Computed values

| compound | symmetry | method | result |
|---|---|---|---|
| B₆Co₁₁Ni₁₂ | Fm3̄m, #225 | r2SCAN | conventional cell volume 1109 Å³; number of formula units Z 4; volume per atom 9.560 Å³ |
| LaO₆PZr | P312, #149 | LDA | volume of the unit cell 111.2 Å³; number of formula units Z 1 |